Computed values

| compound | symmetry | method | result |
|---|---|---|---|
| LaPd4Al | Cmmm | DFT (PBEsol) | volume of the unit cell 212.5 Å³; number of formula units Z 2; volume per atom 17.70 Å³ |
| Ba$_4$Ge$_3$S$_9$Cl$_2$ | P6$_3$, #173 | HSE06+D3 | cell volume V (36 atoms) 967.3 Å³ |
| Mg3Hf5N8 | R-3m | r2SCAN meta-GGA | cell volume (hexagonal axes, 48 atoms) 539.0 Å³ |
| MgCdTi2O6 | R3 | DFT (PBE) | unit-cell volume (hexagonal axes) 336.3 Å³; number of formula units Z 3 |
| Ga$_2$Zr$_5$HfO$_2$ | Amm2, #38 | SOGGA | cell volume 326.5 Å³; number of atoms in the cell 20 |
| NaTlCuCl6 | C2 | r2SCAN+rVV10 | volume of the conventional unit cell 435.4 Å³; number of formula units Z 2 |
| Hg$_2$TeS | R$\bar{3}$m, #166 | PET-OMat-S (machine-learned potential) | unit cell volume (hexagonal axes) 304.3 Å³; number of formula units Z 3 |
| CuSbSTe | C2/m | MACE-MPA-0+D3(BJ) (machine-learned potential) | cell volume 381.4 Å³; number of formula units Z 4; volume per atom 23.84 Å³ |